First-principles data

crystal; space group; theory; result
Pb3Ge5; Amm2; HSEsol+SOC; "cell volume (Z = 2) 454.4 Å³; volume per atom 28.40 Å³"
Li6Ni9CoO20; C2/m; r2SCAN; "volume of the unit cell 664.6 Å³; number of formula units Z 2"
TaI2Br2; Immm; optB86b-vdW; "conventional cell volume 648.2 Å³; number of atoms in the cell 20"
SrCaRu4Ga10; C2/m, #12; HSE06; "volume of the conventional unit cell 585.4 Å³; number of formula units Z 2; volume per atom 18.29 Å³"
Pd2Ni3GeSi3; Amm2, #38; PBEsol; unit cell volume (Z = 2) 230.4 Å³
Th2VMn3; P63/mmc; r2SCAN+rVV10; "unit cell volume 238.9 Å³; number of formula units Z 2"
Heusler Ru2MnGe; -; PBE; conventional cell volume (16 atoms) 216.0 Å³
TiMoSi2; Pmm2, #25; PET-OMat-S (machine-learned potential); "unit cell volume (4 atoms) 58.46 Å³; volume per atom 14.61 Å³"